First-principles data

Task: estimate the r2SCAN+rVV10 result for HgAsP (space group P-1).
Answer: interband contribution to ε_2 at 3 eV 19 and interband contribution to ε_2 at 5 eV 8.9

Task: estimate the DFT (r2SCAN) result for Cu4Zn8In intermetallic (space group I4/mmm).
Answer: interband contribution to ε_2 at 0.5 eV 109, interband contribution to ε_2 at 0.75 eV 111, interband contribution to ε_2 at 1 eV 102, interband contribution to ε_2 at 1.25 eV 65, interband contribution to ε_2 at 1.5 eV 44 and interband contribution to ε_2 at 2 eV 22